DFT results

r2SCAN meta-GGA run on FrGaP in Immm finished: unit-cell parameter a = 3.866 Å, lattice constant b = 9.748 Å, c lattice constant = 10.98 Å
r2SCAN+rVV10 run on Fr2AgGaCl6 in Fm-3m finished: Bader partial charge averaged over Fr sites = 0.88 e, Bader partial charge averaged over Ag sites = 0.68 e, Bader partial charge averaged over Ga sites = 1.67 e, Bader partial charge averaged over Cl sites = -0.68 e
r2SCAN with HSE06 band edges run on KLaNaNbO5 in P4/nmm, Mg incorporated on the Na sublattice, at the allowed chemical potentials that minimize its formation energy (remark: further charges may be stable) finished: defect formation energy at the valence band maximum (q = +1) = -3.40 eV, defect formation energy at the valence band maximum (q = 0) = 0.62 eV
r2SCAN meta-GGA run on AuFe2Pd8 in C2/m finished: J_s = 0.65 T, spin polarization at the Fermi level = -64 %
r2SCAN+U run on Ni5O8 in Imm2 finished: energy above hull (E_hull) = 114 meV/atom, density = 5.34 g cm⁻³
r2SCAN meta-GGA run on CaScAu2 in P4/mmm finished: absorptive part of the interband relative permittivity at 3 eV = 8.6, absorptive part of the interband relative permittivity at 5 eV = 5.3
r2SCAN meta-GGA run on ordered Cd0.75Zn0.25S in P-43m finished: elastic constant C11 = 79.9 GPa, elastic constant C12 = 56.7 GPa, elastic constant C44 = 29.7 GPa
r2SCAN meta-GGA run on AlRh6Sc5 in Immm finished: optical absorption per unit volume of a small spherical particle in water between 400 and 700 nm = 21 μm²/μm³, optical absorption per unit volume of a small spherical particle in water between 700 and 1350 nm = 5.3 μm²/μm³
r2SCAN with HSE06 band edges run on MoZr on amorphous SiO2 (remark: a learned potential made the glass; doubtful) finished: p-type Schottky barrier = 5.66 eV
mBEEF run on Pt5Ni4 in C2/m finished: net magnetization = 0.6 μ_B/atom
r2SCAN+rVV10 run on BaSrAsBr in R3m finished: Sr–As nearest-neighbor distance = 3.09 Å, Ba–As nearest-neighbor distance = 3.20 Å, Sr–Br nearest-neighbor distance = 3.36 Å
r2SCAN+rVV10 run on green phase BaCuDy2O5 (remark: 4f levels left out) finished: calculated direct band gap = 1.59 eV
r2SCAN+rVV10 run on IrSeCl in P3m1 finished: electric field gradient V_zz at Se = -21.0 ×10²¹ V/m², η_Q(Se) = 0.00, electric field gradient V_zz at Cl = 0.63 ×10²¹ V/m², η_Q(Cl) = 0.00, absolute value of the nuclear quadrupole coupling constant of chlorine = 1.24 MHz, highest zero-field quadrupole resonance frequency of the Cl nuclei = 0.621 MHz
r2SCAN+rVV10 with HSE06 band edges run on rhombohedral InF3 (0001) deposited on rhombohedral NiTiO3 (0001) finished: band offset VBM(InF3) − VBM(NiTiO3) = -3.38 eV, band offset CBM(InF3) − CBM(NiTiO3) = -1.10 eV
r2SCAN+rVV10 run on ZnAl2Te4 in I-4, at 600 K finished: a-axis phonon thermal conductivity κ_ph = 2.9 W m-1 K-1, b-axis lattice thermal conductivity = 2.9 W m-1 K-1, phonon thermal conductivity parallel to c = 3.1 W m-1 K-1
r2SCAN meta-GGA run on FeMn2Rh in I-4m2 finished: CIELAB lightness L* = 79, CIELAB red-green coordinate a* = 1, b* (CIELAB color) = 0.00, colour coordinate C* (CIELAB) = 1
r2SCAN meta-GGA run on ordered Ta0.5Nb0.5Ge2 in C2/m finished: maximum ρλ over the transport axes = 19.5 ×10⁻¹⁶ Ω m²
r2SCAN meta-GGA run on Sr2InGe in P21/m finished: maximum ρλ over the transport axes = 115 ×10⁻¹⁶ Ω m²
r2SCAN meta-GGA run on O3RuY(201) surface in Pnma (remark: may be polar) finished: surface energy γ = 1.6 J m⁻²
HSE06 hybrid DFT run on S4Sr2V in Pnma finished: calculated direct band gap = 1.30 eV
rev-vdW-DF2 run on LiRbSe in P4/nmm finished: frequency of the lowest Γ-point optical mode (negative values denote imaginary frequencies) = 66.81 cm^-1
r2SCAN+rVV10 run on NaTlTe in P4/nmm finished: G = 9 GPa, Young modulus = 24 GPa
r2SCAN meta-GGA run on SrCuSn in P63/mmc finished: density of states within about 0.2 eV of the Fermi energy = 0.805 states/eV per atom, G_H = 19.98 GPa, E_Hill = 52.72 GPa, C11 = 87.13 GPa, C12 = 59.20 GPa, C13 = 26.61 GPa
r2SCAN meta-GGA run on tetragonal H2Zr finished: absorptive part of the interband relative permittivity at 3 eV = 11, absorptive part of the interband relative permittivity at 5 eV = 4.4
r2SCAN+U run on CaF6KMo in P-31c finished: local magnetic moment on Mo = 1.76 Bohr magnetons, local magnetic moment on F = 0.03 Bohr magnetons
HSE06 hybrid DFT run on ordered Zn0.8Hg0.2Se0.2Te0.8 in P1, +2.4% biaxial (001) strain at constant perpendicular cell length finished: calculated lowest direct band-gap energy E_dir = 1.329 eV, energy difference ΔE with respect to the unstrained lattice = 10.18 meV/atom, ⟨σ_∥⟩ (tension positive) = 2.391 GPa
r2SCAN meta-GGA run on Ti2Pd5Pt in Pbam finished: absorptive part of the interband relative permittivity at 3 eV = 32, absorptive part of the interband relative permittivity at 5 eV = 6.2
r2SCAN meta-GGA run on AlBa3N3 in P6_3/m finished: in-plane (ab) electron effective mass = 0.24 m_0, electron effective mass along the c axis = 0.65 m_0
r2SCAN meta-GGA run on HfCoGa5 in P4/mmm finished: Hf 5d partial density of states at the Fermi level per eV per Hf atom = 0.52, Co 3d partial density of states at the Fermi level per eV per Co atom = 0.58, Ga 4s partial density of states at the Fermi level per eV per Ga atom = 0.050, Ga 4p partial density of states at the Fermi level per eV per Ga atom = 0.16
r2SCAN meta-GGA run on LaPtSn3(010) surface in Cmmm, terminated by 2 Sn over Pt finished: work function φ = 5.0 eV
r2SCAN with HSE06 band edges run on MgO3Se in Pnma, S incorporated on the O sublattice, Wyckoff 8d, x = 0.18, y = 0.08, z = 0.36, optimal growth conditions for forming this defect (remark: further charges may be stable) finished: defect formation energy at the valence band maximum (q = +3) = 2.41 eV, defect formation energy at the valence band maximum (q = +2) = 2.57 eV, defect formation energy at the valence band maximum (q = +1) = 3.77 eV, defect formation energy at the valence band maximum (q = 0) = 4.73 eV
r2SCAN meta-GGA run on Pd3PtSi4Sr2 in P-4m2 finished: plasma frequency = 5.09 eV, v_F,rms = 6.74 ×10⁵ m/s, figure of merit ρ_0λ = 13.1 ×10⁻¹⁶ Ω m², lowest plasma frequency ω_p = 3.41 eV, largest principal value of ω_p = 5.75 eV, ρλ product along the best axis = 9.86 ×10⁻¹⁶ Ω m²